First-principles data

## monoclinic Sr2CaWO6, Sr-on-Ca antisite defect
HSE06 hybrid DFT results
remark: further charges may be stable
charge-state transition level (2+/0) referenced to the VBM: 0.87 eV
charge-state transition level (2+/0) under the CBM: 3.76 eV

## brownmillerite Sr2Co2O5 [Ima2]
r2SCAN+rVV10 results
elastic stiffness coefficient c33: 199 GPa
elastic stiffness coefficient c44: 51.3 GPa
elastic stiffness coefficient c66: 57.6 GPa

## orthorhombic Bi [Cmmm]
r2SCAN+rVV10 results
bulk modulus B0: 40 GPa
experiment: Bi (I, R-3m): bulk modulus 31.5 GPa

## cubic Fe3Si [Fm-3m], partner: Zn(0001)
r2SCAN meta-GGA results
work of adhesion Wad on Zn(0001) (r2SCAN): 2.11 J/m^2
Wad/W_coh with Zn(0001) (r2SCAN): 2.71
r²SCAN-calculated excess energy per unit area of the interface with Zn(0001): 0.42 J/m^2

## mangangordonite (MnAl2(PO4)2(OH)2·8H2O)
r2SCAN+U results
modulus of rigidity (G): 33.6 GPa
E-modulus: 84.7 GPa
Poisson's ratio ν: 0.26
density: 2.35 g/cc
modulus of hydrostatic compression: 56.5 GPa
universal anisotropy index (5G_V/GR + KV/KR − 6): 0.77

## cubic Fe8Co4SnGe3 [P-43m]
AM05 results
remark: doubtful: it includes the strain energy of another functional's geometry
formation energy: -0.14 eV/atom

## cubic Mn3Pt [Pm-3m]
SevenNet-l3i5 (machine-learned potential) results
average volume per atom: 12.4 Å3/atom

## orthorhombic Ga5Al2As7 [Imm2]
HSE06 hybrid DFT results
computed widest band gap in the vicinity of the Fermi level: 1.720 eV
computed HOMO-LUMO energy gap ΔEHL: 1.720 eV

## cubic Ti4N [Pm-3m]
r2SCAN meta-GGA results
density of electronic states g(E) within roughly 0.4 eV on either side of the Fermi level: 0.956 states/eV per atom

## Y4NSe2S [P2/m]
r2SCAN meta-GGA results
bulk modulus B0: 98 GPa

## triclinic LiMo6Cl13 [P-1]
r2SCAN+U results
Vzz(Li): 0.018 ×10²¹ V/m²
EFG asymmetry parameter η at the Li site: 0.46
Li quadrupolar coupling magnitude: 0.018 MHz
highest NQR transition frequency for Li: 0.009 MHz

## Y2CTe [P63/mmc]
r2SCAN meta-GGA results
opaque-surface solar absorptance α_sol: 65 %
daylight transmission at 10 nm thickness: 36 %
bandwidth of hyperbolic dispersion: 0.00 eV
mean ε2 over 800–2500 nm (interband only, no Drude term): 4.7